Calculated properties

## spinel CdAl2O4 [Fd-3m]
MACE-MPA-0 (machine-learned potential) results
unit cell volume: 604.4 Å³
number of atoms in the cell: 56

## Ta2WMo5 [Fmmm]
EAM (force field) results
unit cell volume: 518.0 Å³
number of formula units Z: 4
volume per atom: 16.19 Å³

## alpha-Sn [#227]
DFT-PBEsol results
unit cell volume: 279.7 Å³
number of atoms in the cell: 8

## Li2AgSn [#225]
DFT-PBE results
unit cell volume (16 atoms): 279.7 Å³

## Ga2O3 [Pbcn]
DFT-PBE results
unit cell volume: 196.9 Å³
number of formula units Z: 4

## open-framework Si (Si24) [#63]
DFT (r2SCAN) results
unit cell volume: 520.8 Å³
number of atoms in the cell: 24

## Zr3S [#63]
PET-MAD-S 1.6 (machine-learned potential) results
unit cell volume: 315.3 Å³
number of atoms in the cell: 16

## LuScSi [I4/mmm]
BEEF-vdW results
unit cell volume (12 atoms): 260.8 Å³

## LiSr2IrO6 [#87]
DFT (r2SCAN) results
unit cell volume (20 atoms): 241.6 Å³

## rutile GeO2
DFT-PBEsol results
unit cell volume (Z = 2): 56.55 Å³

## LaPdHg [#189]
DFT (r2SCAN) results
unit cell volume: 214.0 Å³
number of formula units Z: 3

## Sc2Te3 [#15]
PET-OMAD-S (machine-learned potential) results
unit cell volume: 571.6 Å³
number of atoms in the cell: 20
volume per atom: 28.58 Å³

## SrCaOsH6 [#216]
DFT-PBEsol results
unit cell volume (Z = 4): 399.9 Å³

## Sc4AlN5 [#139]
CHGNet 0.3.0 (machine-learned potential) results
unit cell volume: 219.7 Å³
number of formula units Z: 2

## Cu2AlGaSe4 [#82]
PET-OMat-S (machine-learned potential) results
unit cell volume: 358.3 Å³
number of formula units Z: 2
volume per atom: 22.40 Å³

## Cd7SnS4Se4 [Cmmm]
DFT-PBEsol results
unit cell volume: 681.6 Å³
number of formula units Z: 2

## tetragonal BiOBr [#129]
r²SCAN+rVV10 results
unit cell volume: 125.3 Å³
number of atoms in the cell: 6

## Pb5ZrTi4O15 [#35]
DFT (r2SCAN) results
unit cell volume (50 atoms): 669.5 Å³

## Ca2Cu7Ga3 [#10]
DFT (r2SCAN) results
unit cell volume: 186.5 Å³
number of atoms in the cell: 12
volume per atom: 15.54 Å³

## thortveitite-type In2Si2O7
DFT (r2SCAN) results
unit cell volume: 263.8 Å³
number of formula units Z: 2

## Ta5Ge3 [I4/mcm]
revPBE results
unit cell volume (Z = 4): 544.0 Å³
volume per atom: 17.00 Å³

## In8Bi2AsP3 [#6]
DFT (r2SCAN) results
unit cell volume: 352.3 Å³
number of atoms in the cell: 14

## low-temperature Mn4Al11
DFT (r2SCAN) results
unit cell volume: 213.5 Å³
number of atoms in the cell: 15

## Na2NiCuAs2 [#187]
DFT (r2SCAN) results
unit cell volume (Z = 1): 118.4 Å³